DFT results

corundum-type diindium trioxide (space group R-3c); DFT-r2SCAN; mean linear expansion coefficient α at 1000 K 8.0 ppm/K; mean linear expansion coefficient α at 1300 K 8.1 ppm/K
GeSi7Ti4 (space group I2_12_12_1); DFT-r2SCAN; mean linear expansion coefficient α at 100 K 4.0 ppm/K; mean linear expansion coefficient α at 200 K 8.3 ppm/K; mean linear expansion coefficient α at 300 K 9.8 ppm/K; mean linear expansion coefficient α at 400 K 10.5 ppm/K; mean linear expansion coefficient α at 500 K 10.8 ppm/K; mean linear expansion coefficient α at 700 K 11.1 ppm/K
HfNTi2 (space group Cmmm); DFT-r2SCAN; mean linear expansion coefficient α at 100 K 2.9 ppm/K; mean linear expansion coefficient α at 200 K 5.0 ppm/K; mean linear expansion coefficient α at 300 K 5.9 ppm/K; mean linear expansion coefficient α at 400 K 6.4 ppm/K; mean linear expansion coefficient α at 500 K 6.6 ppm/K; mean linear expansion coefficient α at 700 K 6.8 ppm/K
N2TiV (space group P4/mmm); DFT-r2SCAN; mean linear expansion coefficient α at 100 K 2.0 ppm/K; mean linear expansion coefficient α at 200 K 4.6 ppm/K; mean linear expansion coefficient α at 300 K 6.2 ppm/K; mean linear expansion coefficient α at 400 K 7.0 ppm/K; mean linear expansion coefficient α at 500 K 7.5 ppm/K; mean linear expansion coefficient α at 700 K 8.0 ppm/K